{"compound": "TaWIr10", "space_group": "C2/m", "method": "PBEsol", "lowest Γ-point phonon frequency excluding acoustic modes (imaginary reported as negative) [cm⁻¹]": 95.31}